First-principles data

Crystal; Symmetry; Case; Functional; Result
YMn₄Al₈; I4/mmm, No. 139; -; DFT (r2SCAN); volume per atom 15.5 Å^3/atom
TeSe₂; R-3m, No. 166; +0.5% axial strain in the [1-100] direction; HSE06+D3; "c-axis lattice parameter 19.09 Å; ρ_calc 5.600 g/cm^3; nearest-neighbor distance averaged over all atoms 2.790 Å; shortest Te nearest-neighbour distance 2.790 Å; maximum first-shell Te–neighbour separation r_max 2.793 Å; strain averaged over the two transverse directions -0.136 %"